DFT results

Within DFT (r2SCAN), CoNi2Pt [I-4m2, no. 119] is found to have a ⟨q_Bader⟩(Co) of 0.44 e, a ⟨q_Bader⟩(Ni) of 0.17 e and a ⟨q_Bader⟩(Pt) of -0.78 e.